{"formula": "Nb2WS4Te2", "sg": "P3m1", "xc": "rev-vdW-DF2", "cell volume V [Å³]": 195.3, "number of formula units Z": 1, "volume per atom [Å³]": 21.70}
{"formula": "Pd2Si", "sg": "P-62m", "xc": "rVV10", "cell volume V (9 atoms) [Å³]": 132.8}
{"formula": "HfZr2S3Se3", "sg": "P3m1", "xc": "rev-vdW-DF2", "cell volume V (Z = 1) [Å³]": 212.7}
{"formula": "PbFCl-type LaOCl", "xc": "rVV10", "cell volume V [Å³]": 119.4, "number of atoms in the cell": 6}
{"formula": "WN", "sg": "P6_3mc", "xc": "PBE", "cell volume V [Å³]": 47.63, "number of atoms in the cell": 4, "volume per atom [Å³]": 11.91}
{"formula": "LuAg2", "sg": "I4/mmm", "xc": "PBE", "cell volume V (Z = 2) [Å³]": 123.9}
{"formula": "Sr4SnTe5", "sg": "I4/mmm", "xc": "SG4", "cell volume V (Z = 2) [Å³]": 702.0}
{"formula": "BaNbPO2", "sg": "P4/mmm", "xc": "PBEsol", "cell volume V (5 atoms) [Å³]": 84.54}
{"formula": "LaInOSe2", "sg": "Aem2", "xc": "MS1", "cell volume V (Z = 4) [Å³]": 466.7}
{"formula": "Na3NbO4", "sg": "Fmm2", "xc": "r²SCAN", "cell volume V (Z = 4) [Å³]": 416.6}
{"formula": "Pb2HgSn2S5", "sg": "R-3m", "xc": "r²SCAN", "cell volume V (hexagonal axes) [Å³]": 737.6, "number of formula units Z": 3, "volume per atom [Å³]": 24.59}
{"formula": "MnCo5Pt4", "sg": "C2", "xc": "r²SCAN", "cell volume V (Z = 4) [Å³]": 526.8, "volume per atom [Å³]": 13.17}
{"formula": "MgBeHg2S4", "sg": "I-42m", "xc": "r²SCAN+SOC", "cell volume V [Å³]": 345.4, "number of atoms in the cell": 16}
{"formula": "RbSb", "sg": "P2_12_12_1", "xc": "PBEsol", "cell volume V (16 atoms) [Å³]": 668.9}
{"formula": "Ba3WO6", "sg": "Fm-3m", "xc": "r²SCANh", "cell volume V (Z = 4) [Å³]": 689.2}
{"formula": "Ca2PdGa3Al4", "sg": "P-4m2", "xc": "r²SCAN", "cell volume V (10 atoms) [Å³]": 194.4, "volume per atom [Å³]": 19.44}
{"formula": "Fe3Ni12Ge", "sg": "Im-3m", "xc": "r²SCAN", "cell volume V (32 atoms) [Å³]": 349.4}
{"formula": "SnS2", "sg": "P42/mnm", "xc": "PET-OMat-S (machine-learned potential)", "cell volume V (Z = 2) [Å³]": 146.2, "volume per atom [Å³]": 24.37}
{"formula": "Ir3Te4", "sg": "R-3m", "xc": "rev-vdW-DF2", "cell volume V (hexagonal axes, Z = 3) [Å³]": 492.2}
{"formula": "BaCa", "sg": "Pm-3m", "xc": "r²SCAN", "cell volume V [Å³]": 109.2, "number of formula units Z": 1}
{"formula": "ErWN2", "sg": "Pnma", "xc": "r²SCAN", "cell volume V [Å³]": 186.9, "number of atoms in the cell": 16}
{"formula": "Mg3CdN2O", "sg": "P4/mmm", "xc": "PBEsol", "cell volume V [Å³]": 82.41, "number of formula units Z": 1}
{"formula": "RbAuC2", "sg": "P4_2/mmc", "xc": "LDA", "remark": "doubtful: it relaxed to a cell whose proportions differ from the given one's by over 8%", "cell volume V [Å³]": 191.6, "number of formula units Z": 2}
{"formula": "Zr2VMo", "sg": "Fm-3m", "xc": "AM05", "remark": "not the ground state", "cell volume V [Å³]": 289.4, "number of formula units Z": 4, "volume per atom [Å³]": 18.09}